Formula & Symmetry & Theory & Result \\
\hline
ScSe & F-43m & MS-PBEl & unit cell volume (Z = 4) 224.8 Å³ \\
cubic CLu₂NSc₆ & No. 225 & GGA-PBE & unit-cell volume (40 atoms) 806.9 Å³ \\
Sc2Cu2Ga & P4/mbm & GGA-PBEsol & unit cell volume 164.4 Å³; number of atoms in the cell 10; volume per atom 16.44 Å³ \\
orthorhombic NdSb₂ & No. 64 & r2SCAN+rVV10 & volume of the unit cell 701.8 Å³; number of atoms in the cell 24 \\
tetragonal SiZr₂ & No. 140 & GGA-PBEsol & unit cell volume 226.2 Å³; number of atoms in the cell 12 \\
monoclinic Se₃Ta & No. 11 & optB86b-vdW & unit cell volume 521.0 Å³; number of formula units Z 6 \\
orthorhombic La₂Pt₉Zn & No. 65 & r²SCAN & unit-cell volume (Z = 2) 444.7 Å³; volume per atom 18.53 Å³ \\
Cs3VS4 & I-43m & GGA-PBE & cell volume V 595.5 Å³; number of formula units Z 2 \\
tetragonal NSbTh & No. 139 & r2SCAN+rVV10 & unit cell volume (Z = 4) 280.1 Å³ \\
hexagonal AsNi₂Se & No. 187 & r²SCAN & cell volume 58.76 Å³; number of formula units Z 1 \\
orthorhombic ordered Ga₀.₂₅Al₀.₇₅As & No. 31 & r2SCAN+rVV10 & unit cell volume 362.9 Å³; number of atoms in the cell 16 \\
cubic AlCd₂O₄ & No. 227 & PET-OMat-S (machine-learned potential) & volume of the unit cell (Z = 8) 720.6 Å³ \\
trigonal As₃CsHf₂ & No. 164 & r2SCAN+rVV10 & volume of the conventional unit cell 151.2 Å³; number of atoms in the cell 6 \\
La3AgAu & Cmcm & r2SCAN+D3(BJ)-ATM & unit cell volume (20 atoms) 568.3 Å³; volume per atom 28.41 Å³ \\
tetragonal Ga₂Nb₃ & No. 127 & PET-MAD-S 1.6 (machine-learned potential) & volume of the conventional unit cell (10 atoms) 167.5 Å³ \\
LaTiNO2 & I212121 & SevenNet-l3i5 (machine-learned potential) & unit cell volume 250.3 Å³; number of atoms in the cell 20 \\
tetragonal Se₄V₅ & No. 87 & GGA-PBEsol & cell volume 277.8 Å³; number of atoms in the cell 18 \\
trigonal AsHfMg₂ & No. 164 & r2SCAN+rVV10 & cell volume V 183.8 Å³; number of formula units Z 2 \\
cubic BiBrCu₆O₈ & No. 225 & r2SCAN+U & volume of the conventional unit cell (Z = 4) 793.0 Å³; volume per atom 12.39 Å³ \\
dhcp Al & No. 194 & PBE+D3 & volume of the unit cell (4 atoms) 64.59 Å³; volume per atom 16.15 Å³ \\
orthorhombic GeIr₂Pd & No. 63 & r²SCAN & unit-cell volume 251.8 Å³; number of formula units Z 4 \\
YOI & Pmmn & r2SCAN+D3(BJ) & unit cell volume 161.1 Å³; number of formula units Z 2 \\
hexagonal Ba₃BiNa₃P₂ & No. 174 & r²SCAN & cell volume V (9 atoms) 282.7 Å³ \\
hexagonal Cl₃Y & No. 176 & GGA-PBEsol & unit-cell volume (Z = 2) 184.1 Å³ \\
rhombohedral Ba₄Bi₂HfO₁₂Pb & No. 148 & r²SCAN & unit cell volume (hexagonal axes) 952.8 Å³; number of formula units Z 3 \\
orthorhombic BrF₃K₂Pd & No. 38 & AM05 & conventional cell volume 290.6 Å³; number of formula units Z 2 \\
monoclinic AlCu₂InO₄ & No. 12 & GGA-PBEsol & volume of the conventional unit cell 187.7 Å³; number of formula units Z 2 \\
Mg2IrGa & Fm-3m & r²SCAN & unit-cell volume (Z = 4) 253.4 Å³ \\
AlGaNP & Pc & PET-MAD-S 1.6 (machine-learned potential) & unit cell volume (Z = 4) 243.7 Å³; volume per atom 15.23 Å³ \\
hexagonal C₂CrSc & No. 194 & BLYP & unit cell volume 85.83 Å³; number of atoms in the cell 8 \\
trigonal HgO & No. 154 & HSE06+D3(BJ) & conventional cell volume 97.91 Å³; number of atoms in the cell 6 \\
MgTi2O4 & Cmcm & MACE-MPA-0 (machine-learned potential) & unit-cell volume 282.6 Å³; number of formula units Z 4; volume per atom 10.09 Å³ \\